Calculated properties

HoCuS2 [No. 62], substitutional magnesium on the copper site (Mg_{Cu}), Δμ at the growth limit of lowest defect ΔHf by r2SCAN with HSE06 band edges => ΔEf(q = +1) with the Fermi energy at the VBM -0.23 eV, ΔEf(q = 0) with the Fermi energy at the VBM 2.36 eV
CuScOSe [No. 129] by r2SCAN shifted to the HSE06 gap => calculated blueshift of the absorption onset from the bandgap 0.16 eV, absorption threshold for vertical transitions at α = 10 μm⁻¹ 2.87 eV, direct absorption coefficient at 589 nm 0.00 per μm, theoretical maximum power conversion efficiency of a 0.5 μm thick solar cell from direct absorption 12.4 %
Cu2Sb-type manganese aluminum germanide, 5 GPa by PET-OMat-S (machine-learned potential) => minimum optical phonon frequency ω_min at the Γ point (imaginary modes negative) 125.2 cm^-1
LaY2In6 [P6/mmm] by r2SCAN => interband ε2 at 3 eV 15, interband ε2 at 5 eV 6.4
4H-SiC [P63mc], B on C's site next to Ge on Si's site by HSE06 (remark: another spin is within 0.1 eV) => total spin moment for q = +1 2 μ_B
Hf2O(PO4)2 (hafnium oxide phosphate) [No. 64], hole carriers by HSE06 + spin-orbit coupling => maximum power factor per unit relaxation time (PF/τ) at room temperature 8.7 ×10¹⁰ W/(m K² s), maximum power factor per unit relaxation time (PF/τ) at 600 K 16 ×10¹⁰ W/(m K² s), maximum power factor per unit relaxation time (PF/τ) at 900 K 20 ×10¹⁰ W/(m K² s)
SrRuSb2 [No. 129] by r2SCAN+rVV10 => L* 75, CIELAB a* (+ red, − green) 6, b* coordinate in CIELAB colour space 3, chroma C* 6
B3AlN2As2 [No. 6] by r2SCAN => enthalpy of formation -0.3 eV/atom
Cu2MgSiSe2S2 [No. 42], substitutional nitrogen on the selenium site (N_{Se}), Δμ at the growth limit of lowest defect ΔHf by r2SCAN with HSE06 band edges (remark: further charges may be stable) => ΔEf(q = 0) with the Fermi energy at the VBM 2.45 eV, ΔEf(q = -1) with the Fermi energy at the VBM 3.11 eV
InGaSe3 [No. 36] by r2SCAN+rVV10 => In 5s orbital occupancy per atom 1.0, band center ε_5s − E_VBM of occupied In states -5.60 eV, In 5p orbital occupancy per atom 1.6, Ga 4s orbital occupancy per atom 1.0, band center ε_4s − E_VBM of occupied Ga states -6.73 eV, Ga 4p orbital occupancy per atom 1.7
beta-selenium tetrachloride by r2SCAN0 => calculated direct band gap 4.95 eV
LiNbTe2 [No. 194] by PBEsol => me* 0.45 m₀
Sr2CuO2(CO3) [No. 87] by r2SCAN and HSE06 => high-frequency dielectric constant ε∞ 3.50, ionic permittivity 8.52, refractive index n 1.87, optical birefringence 0.128, sub-gap reflectivity R 0.092, electronic polarizability 12.4 Å³ per formula unit
β-strontium orthosilicate [No. 14], strontium-site vacancy (V_{Sr}), 4e (0.31, 0.16, 0.08), under optimal growth conditions for forming this defect by r2SCAN with HSE06 band edges (remark: further charges may be stable) => formation energy (EF = Eg/2) -0.41 eV
ErAuSn(100)/TeO2(101) interface by r2SCAN+rVV10 => work per unit area to separate the interface into two free surfaces 1.77 J/m^2, minimum interfacial distance 2.03 Å, dipole-induced potential shift at the interface -1.04 eV
BiRuO4 [No. 7], 600 K by r2SCAN => lattice thermal conductivity 1.6 W/m-K, lattice thermal conductivity without isotope scattering 1.6 W/m-K, phonon thermal conductivity κph in grains of size 100 nm 1.4 W/m-K, thermal diffusivity α (lattice only) 0.51 mm²/s, constant-volume heat capacity 3.08 MJ/(m³ K), anharmonic phonon line width in % of frequency (heat-capacity-weighted average) 7.0